Calculations on tetragonal FeBeSi (#107) with DFT (r2SCAN) yield a mean Bader basin volume (Fe) of 14.0 Å³, a mean Bader basin volume (Be) of 1.9 Å³ and a mean Bader basin volume (Si) of 12.7 Å³.